crystal & functional & Φ [eV] & cap work of separation [J/m^2] \\
\hline
Ir/Co4/Cu1/Ag1 at −1.5% strain & spin-polarised PBEsol & 4.64 & 3.79 \\